DFT results

| Crystal | Space group | Functional | Remark | Net moment [μB/formula unit] |
|---|---|---|---|---|
| FeLa4Sb2Se10 | Pbcm | DFT-HSE06 | in its own antiferromagnetic order | 0.00 |
| bismuth indium selenide Bi2In4Se9 | P-3c1 | DFT-HSE06 | - | 0.00 |
| copper magnesium oxide Cu2MgO4 | Fd-3m | r2SCAN+U | - | 4.00 |
| Y5Sb3 | Pnma | r2SCAN+rVV10 | - | 0.7 |
| CoIr2 intermetallic | P-3m1 | revPBE | other calculations of this phase find no net moment | 1.65 |
| L10 manganese aluminum | - | DFT-r2SCAN | other calculations of this phase find no net moment | 2.63 |
| bismuth tellurochloride (BiTeCl) | P6_3mc | r2SCAN+D3 | - | 0.00 |
| KI3Cl2 | C2 | r2SCAN+rVV10 | - | 0.00 |
| beta-tellurium monoiodide | C2/m | rev-vdW-DF2 | - | 0.00 |
| HfVSe4 | P21/c | DFT-HSE06 | another spin order may be lower | 1.08 |
| Ni2PtSi | I4/mcm | DFT-r2SCAN | - | 0.00 |
| iron(III) tantalate (FeTaO4) | C2/m | WC | other calculations of this phase find no net moment | 5.00 |
| BaCaSn intermetallic | Pnma | DFT-HSE06 | - | 0.00 |
| manganese vanadium tungsten selenide MnVW4Se12 | P-6 | r2SCAN+rVV10 | - | 0.00 |
| cryolite-type potassium hexafluoroyttrate | P2_1/c | DFT-r2SCAN | - | 0.00 |
| scandium germanide Sc2Ge | I4/mmm | DFT-r2SCAN | - | 0.60 |